Calculated properties

Task: estimate the DFT (PBE) result for rock salt KI.
Answer: cell volume (8 atoms) 370.5 Å³

Q: What does DFT (PBE) give for ZnZrF6 (P-31c)?
A: The unit cell volume is 239.5 Å³, the number of atoms in the cell is 16 and the volume per atom is 14.97 Å³.

Q: What does PET-OMat-S (machine-learned potential) give for orthorhombic Ta3VO10 (Amm2, #38)?
A: The unit cell volume is 472.9 Å³, the number of atoms in the cell is 28 and the volume per atom is 16.89 Å³.

Q: What does DFT (r2SCAN) give for monoclinic La2Ga3Si2 (C2/m, #12)?
A: The unit-cell volume is 307.2 Å³, the number of formula units Z is 2 and the volume per atom is 21.94 Å³.

Task: estimate the DFT (PBEsol) result for orthorhombic RuAlCo (Pmm2, #25) (remark: not the ground state).
Answer: volume of the unit cell (6 atoms) 72.43 Å³ and volume per atom 12.07 Å³

Task: estimate the DFT-LDA result for hexagonal Pt (P63/mmc, #194).
Answer: cell volume (4 atoms) 59.20 Å³

Task: estimate the DFT (r2SCAN) result for Rb3AcNp2O9 (P-3m1).
Answer: volume of the unit cell 259.3 Å³, number of atoms in the cell 15 and volume per atom 17.29 Å³

Q: What does r²SCAN+rVV10 give for cubic RbAu (Fm-3m, #225)?
A: The volume of the conventional unit cell is 320.6 Å³, the number of atoms in the cell is 8 and the volume per atom is 40.07 Å³.

Q: What does r²SCAN+rVV10 give for face-centered cubic Nd?
A: The volume of the unit cell (4 atoms) is 139.4 Å³.

Task: estimate the MACE-MPA-0+D3(BJ) (machine-learned potential) result for monoclinic Sc4As2Se3 (C2/m, #12).
Answer: unit-cell volume (18 atoms) 389.8 Å³ and volume per atom 21.66 Å³

Q: What does DFT (PBE) give for hexagonal TiSb (P63/mmc, #194)?
A: The unit cell volume is 174.6 Å³ and the number of formula units Z is 4.

Task: estimate the DFT (r2SCAN) result for triclinic MgSc5Ti13N20 (P1, #1).
Answer: unit cell volume (Z = 1) 394.7 Å³

Task: estimate the r²SCAN+U result for Ni2FeOsO6 (R3).
Answer: conventional cell volume (hexagonal axes, Z = 3) 306.6 Å³

Q: What does rev-vdW-DF2 give for VSn2S4Se2 (C2/m)?
A: The unit cell volume (18 atoms) is 402.3 Å³.

Task: estimate the r²SCAN+rVV10 result for rhombohedral RbCuSb2Te4 (R3m, #160).
Answer: cell volume (hexagonal axes, Z = 3) 777.4 Å³

Q: What does PET-OMAD-S (machine-learned potential) give for CaCu5-type LaCu5 (P6/mmm)?
A: The cell volume V is 91.63 Å³ and the number of formula units Z is 1.

Q: What does DFT (r2SCAN) give for rhombohedral ordered Ga1.5Al0.5O3 (R-3, #148)?
A: The unit cell volume (hexagonal axes) is 561.0 Å³ and the number of atoms in the cell is 60.

Q: What does DFT (r2SCAN) give for monoclinic CsCdInTe3 (C2/c, #15)?
A: The unit cell volume (96 atoms) is 3973 Å³.

Q: What does r²SCAN+rVV10 give for rhombohedral Tl3PaU3S8 (R-3m, #166)?
A: The cell volume V (hexagonal axes, Z = 3) is 1289 Å³.

Q: What does DFT (r2SCAN) give for trigonal UPd2P2 (P-3m1, #164)?
A: The volume of the conventional unit cell is 89.15 Å³ and the number of atoms in the cell is 5.

Q: What does DFT (r2SCAN) give for cubic CrO3 (Pm-3m, #221) (remark: not the ground state; doubtful)?
A: The unit cell volume (4 atoms) is 34.41 Å³.

Task: estimate the DFT (PBEsol) result for AgInTe2 (I-42m).
Answer: volume of the unit cell 526.7 Å³ and number of atoms in the cell 16

Q: What does PET-MAD-S 1.6 (machine-learned potential) give for tetragonal Fr2KBiH2F4 (I4/mmm, #139)?
A: The unit-cell volume is 456.2 Å³ and the number of atoms in the cell is 20.

Q: What does hybrid DFT (HSE06) give for tetragonal Rb2CdZrO4 (I-4, #82)?
A: The cell volume V is 327.5 Å³, the number of atoms in the cell is 16 and the volume per atom is 20.47 Å³.